Calculated properties

| Compound | Symmetry | System | Theory | Remark | Result |
|---|---|---|---|---|---|
| Cs2O12Pu3Tl | No. 12 | - | DFT-r2SCAN | - | electron effective mass 4.70 mₑ |
| titanite-type CaGe2O5 | No. 15 | temperature: 300 K | DFT-r2SCAN | - | phonon thermal conductivity along the a axis 6.9 W/m·K; lattice thermal conductivity along the b axis 6.3 W/m·K; lattice thermal conductivity κ_l in the c direction 7.1 W/m·K |
| BeAl2O4(101) (Pnma) deposited on Ta3N5(110) (Cmcm) | - | - | r²SCAN+rVV10 | - | work of separation 2.12 J/m2; minimum interfacial distance 1.64 Å; interface dipole potential -0.00114 eV |
| CoNiO6Pr2 | No. 148 | - | r²SCAN+U | - | net moment of the non-4f electrons 3 μB per formula unit; μ₀M (excl. 4f moments) 0.31 T |
| IrMgRhTa | No. 216 | - | DFT-r2SCAN | - | theoretical bandgap 0.00 eV |
| O3SrTi | No. 99 | H interstitial (H_i) | DFT-HSE06 | By its imaginary polar vibration the perfect crystal would distort at 0 K, and these numbers are for the undistorted form | (1+/0) level relative to the valence band maximum 3.36 eV; (1+/0) level's depth below the conduction band minimum 0.00 eV |
| ordered Rb0.5Li0.5CeS2 | No. 63 | - | r²SCAN+rVV10 | - | shortest Li–S bond length 2.39 Å; shortest Ce–S bond length 2.82 Å; shortest Rb–S bond length 3.34 Å |
| Cr8Mn3NiS16 | No. 160 | - | DFT-r2SCAN | - | saturation magnetic polarisation J_s 0.62 T |
| Pd5Sr | No. 191 | - | r²SCAN with the coupling to phonons | - | r2SCAN electronic specific heat coefficient γ, including any spin-orbit correction 16.94 mJ/(mol K²) |
| RbRhSe2 | No. 166 | - | PET-OMat-S (machine-learned potential) | - | lowest optical phonon frequency at Γ (imaginary shown as negative) 66.35 cm-1 |
| K8Sr2Re3O12(AsO4)3 | P3 | - | DFT-HSE06 | - | formation energy per atom -1.88 eV atom⁻¹ |
| AsS2Sc3 | No. 164 | S vacancy diffusion, path: the easiest | r²SCAN on a learned potential's paths | - | diffusion barrier 2.70 eV |
| CdGe5Br12 | C2/m | - | DFT-HSE06 | - | theoretical bandgap 3.04 eV |
| PdSnSe4 | C2/m | electrons | r²SCAN+SOC | The undoped crystal's own electrons and holes change the coefficient by 10 μV/K or more up to 10¹⁹ per cm³ at 300 K, up to 10²⁰ at 600 K and up to 10²⁰ at 900 K, and the second set's often at heavier doping and lower temperature too. Those values hang on the gap, and on giving electrons and holes the same relaxation time. r2SCAN usually makes a gap too narrow. HSE06 gives these bands a gap of 0.32 eV | thermoelectric power at room temperature and a carrier density of 1e+18 cm⁻³ -64 μV/K; thermoelectric power at room temperature and a carrier density of 1e+19 cm⁻³ -297 μV/K; thermoelectric power at room temperature and a carrier density of 1e+20 cm⁻³ -190 μV/K; thermoelectric power at room temperature and a carrier density of 1e+21 cm⁻³ -77 μV/K |
| K2PbThTe4 | P2/m | - | r²SCAN+rVV10 | - | number of 5f electrons per thorium atom in filled states 0.6; occupied Th 5f band centre relative to the VBM -1.00 eV; number of 5s electrons per tellurium atom in filled states 1.7; occupied Te 5s band centre relative to the VBM -10.06 eV; number of 5p electrons per tellurium atom in filled states 4.7; occupied Te 5p band centre relative to the VBM -1.54 eV |
| Ca2O7Ta2 | No. 12 | native O interstitial (O_i), at the allowed chemical potentials that minimize its formation energy | r²SCAN with HSE06 band edges | - | formation energy at the VBM for charge state +2 0.59 eV; formation energy at the VBM for charge state +1 0.71 eV; formation energy at the VBM for charge state 0 1.64 eV; formation energy at the VBM for charge state -1 4.73 eV; formation energy at the VBM for charge state -2 8.05 eV |
| Ca2PdSb | P21/m | - | r²SCAN+rVV10 | - | density of electronic states at ε_F 0.53 per eV per atom |
| N6TaTm5 | No. 12 | - | DFT-r2SCAN | - | shear modulus μ 162 GPa; Young's modulus of elasticity 387 GPa |
| Ba2BiSn6 | No. 164 | - | DFT-r2SCAN | - | ε″ (interband, 0.5 eV) 95; ε″ (interband, 0.75 eV) 63; ε″ (interband, 1 eV) 44; ε″ (interband, 1.25 eV) 35; ε″ (interband, 1.5 eV) 28; ε″ (interband, 2 eV) 20 |
| Ba5Dy8O21Zn4 | No. 87 | - | DFT-HSE06 | - | optical dielectric constant 3.98; n 1.99; birefringence 0.002; optical reflectivity at photon energies below E_g 0.110; electronic dipole polarizability 64.0 Å³ per formula unit |
| NaI·2H2O | No. 2 | negative charge carriers (e⁻) | r²SCAN+SOC | - | thermoelectric power at room temperature and a carrier density of 1e+18 cm⁻³ -374 μV/K; thermoelectric power at room temperature and a carrier density of 1e+19 cm⁻³ -186 μV/K; thermoelectric power at room temperature and a carrier density of 1e+20 cm⁻³ -55 μV/K |
| rutile HfO2 | No. 136 | Al-on-Hf substitution (Al_Hf) | r²SCAN with HSE06 band edges | - | number of unpaired electrons per defect of charge 0 1; number of unpaired electrons per defect of charge -1 0.00 |
| C12H9GdN2O8 | No. 9 | - | r²SCAN+rVV10 | - | theoretical minimum direct band gap 2.43 eV |
| Ca2Ge3MgZn4 | No. 115 | - | DFT-r2SCAN | - | shortest Zn–Ge bond length 2.44 Å; shortest Mg–Zn bond length 2.63 Å; shortest Ca–Ge bond length 3.16 Å |